Computed values

1. Cs2Hg3Se4 (C222): r²SCAN+rVV10, averaged at 300 K average hole effective mass 0.53 m₀
2. potassium niobium sulfide KNbS₂ (R3̄m): r²SCAN+rVV10 crystallographic density Dx 4.10 g/cc, energy relative to the most stable decomposition products -23 meV atom⁻¹, cohesive energy of the solid 4.89 eV per atom
3. rhombohedral BiAlO₃ (R3c): r²SCANh cell volume per atom 11.1 Å³/atom
4. Sc2(CN2)3 (R32): r²SCAN (remark: without LO-TO splitting) highest phonon wavenumber at q = 0 (without LO–TO splitting) 2082 cm-1
5. Lu₂NbO₅(OH) (P1): r²SCAN net magnetic moment μ 0.00 μ_B/atom
6. SrPd3 (Pm-3m): r²SCAN, for the best-conducting or the mean polarisation (remark: above a zero of ε1 at 0.87 eV that is too damped to count) lowest plasmon resonance energy (max-conductivity or avg. polarization) 8.19 eV
7. RuIrAgCu (P3m1): r²SCAN lowest zone-center optical phonon frequency (negative if imaginary) 54.76 cm-1
8. AgCNi3 (Pm-3m): r²SCAN net magnetic moment μ 0.17 μ_B/atom
9. caesium pentazolate (Imm2), non-spin-polarized: r²SCAN+rVV10 crystallographic density Dx 2.89 g/cc, cohesive energy of the solid 4.18 eV per atom
10. CaZnSi (P63/mmc): r²SCAN+rVV10 ΔEf -0.53 eV per atom
11. TiCoRhBe (F-43m): r²SCAN ΔEf -0.58 eV per atom
12. Cd₅Te₄I₂ (P3̄m1): optB86b-vdW ΔEf -0.28 eV per atom
13. vacancy-ordered double perovskite caesium hafnium chloride: r²SCAN+rVV10 ΔEf -2.41 eV per atom
14. YB₃C₃ (R3̄c): r²SCAN crystallographic density Dx 3.27 g/cc, energy relative to the most stable decomposition products 87 meV atom⁻¹, cohesive energy of the solid 6.85 eV per atom, density of states at the Fermi level 0.08 per eV per atom
15. thorium niobium tin germanide Th₃NbSn₄Ge (P3̄1m): r²SCAN net magnetic moment μ 0.00 μ_B/atom
16. tantalum rhenium sulfide Ta₃ReS₆ (P6₃/mcm): r²SCAN shear elastic modulus 93 GPa, elastic modulus (E) 227 GPa
17. GaBP₂ (R3m): PET-OMAD-S (machine-learned potential) cell volume per atom 15.5 Å³/atom
18. orthorhombic Cr2Mo3O12 (Pbcn): r²SCAN+U crystallographic density Dx 3.55 g/cc, energy relative to the most stable decomposition products -21 meV atom⁻¹
19. Tl₅Te₂Cl (I4/mcm): r²SCAN ΔEf -0.56 eV per atom; vs measured: formation enthalpy = -377.1 kJ/mol (298 K, EMF)
20. LuBiO₂Te (Cmcm): r²SCAN+D4 cell volume per atom 19.1 Å³/atom
21. Ag₃SbS₄ (R3c): r²SCAN crystallographic density Dx 5.42 g/cc, cohesive energy of the solid 2.93 eV per atom
22. NaLi5S3 (Imm2): PBEsol harmonic mean of the directional hole effective masses 0.779 m₀, Voigt–Reuss–Hill shear modulus 23.95 GPa, Hill Young's modulus EH 59.45 GPa, maximum zone-centre vibrational frequency of the computational cell 444.6 cm-1, alloy formation enthalpy from the Fm3̄m parent compounds Li₂S and Na₂S 35.16 meV atom⁻¹, VRH Poisson's ratio 0.241
23. Co₆NiIr intermetallic (Fm3̄m): r²SCAN cell volume per atom 11.4 Å³/atom
24. K₂Te₂S (Cc): r²SCAN+rVV10 calculated smallest direct band-gap energy Eg,dir 1.05 eV